{"formula": "Os3Ir7Al11", "sg": "Cmmm", "case": "(100) surface", "xc": "r2SCAN", "r2SCAN E_ad(CO) [eV]": -0.87}